A zirconium dopant on a neodymium site (Zr_{Nd}) in Er3NdS6 [#11] (in the growth that favours it most) was studied in r²SCAN with HSE06 band edges (remark: further charges may be stable), where its formation energy E_f of the defect with charge +2 for a Fermi level at the top of the valence band equals -0.07 eV, its formation energy E_f of the defect with charge +1 for a Fermi level at the top of the valence band equals -0.55 eV and its formation energy E_f of the defect with charge 0 for a Fermi level at the top of the valence band equals 0.92 eV.

The oxygen self-interstitial (O_{i}) in strontium dialuminate (SrAl4O7) [#15] (in the growth that favours it most) was studied in r²SCAN with HSE06 band edges (remark: further charges may be stable), where its formation energy E_f of the defect with charge 0 for a Fermi level at the top of the valence band equals 2.37 eV, its formation energy E_f of the defect with charge -1 for a Fermi level at the top of the valence band equals 4.63 eV and its formation energy E_f of the defect with charge -2 for a Fermi level at the top of the valence band equals 7.38 eV.

Within r²SCAN+rVV10 with HSE06 band edges, a selenium monovacancy (V_{Se}) in Sb2Se2Te [#160] (site 3a at 0 0 0.83, in the growth that favours it most) (remark: further charges may be stable) is found to have a formation energy E_f of the defect with charge +2 for a Fermi level at the top of the valence band of 0.27 eV and a formation energy E_f of the defect with charge 0 for a Fermi level at the top of the valence band of 1.23 eV.

Within r²SCAN with HSE06 band edges, the tellurium self-interstitial (Te_{i}) in ordered ZnTe0.125Se0.875 [#216] (in the growth that favours it most) is found to have a formation energy E_f of the defect with charge +2 for a Fermi level at the top of the valence band of 2.40 eV, a formation energy E_f of the defect with charge +1 for a Fermi level at the top of the valence band of 2.61 eV and a formation energy E_f of the defect with charge -1 for a Fermi level at the top of the valence band of 6.09 eV.

A nitrogen dopant on a tellurium site (N_{Te}) in AgGaSeTe [#9] (in the growth that favours it most) was studied in r²SCAN+rVV10 with HSE06 band edges, where its formation energy E_f of the defect with charge 0 for a Fermi level at the top of the valence band equals 3.13 eV and its formation energy E_f of the defect with charge -1 for a Fermi level at the top of the valence band equals 3.16 eV.

A silicon dopant on a tellurium site (Si_{Te}) in α-germanium monotelluride [#160] (in the growth that favours it most) was studied in r²SCAN+rVV10 with HSE06 band edges (remark: further charges may be stable), where its formation energy E_f of the defect with charge 0 for a Fermi level at the top of the valence band equals 1.70 eV, its formation energy E_f of the defect with charge -1 for a Fermi level at the top of the valence band equals 1.70 eV and its formation energy E_f of the defect with charge -2 for a Fermi level at the top of the valence band equals 1.71 eV.

Al on Mg's site in Mg3CdTe4 [P-4m2] (site 2f at 0.5 0.5 0.25, in the growth that favours it most) was studied in r²SCAN+rVV10 with HSE06 band edges, where its formation energy E_f of the defect with charge +1 for a Fermi level at the top of the valence band equals -1.28 eV and its formation energy E_f of the defect with charge -1 for a Fermi level at the top of the valence band equals 3.76 eV.

A praseodymium monovacancy (V_{Pr}) in praseodymium oxytelluride (Pr2O2Te) [#139] (in the growth that favours it most) was studied in r²SCAN with HSE06 band edges (remark: further charges may be stable), where its formation energy E_f of the defect with charge -2 for a Fermi level at the top of the valence band equals 4.45 eV and its formation energy E_f of the defect with charge -3 for a Fermi level at the top of the valence band equals 5.02 eV.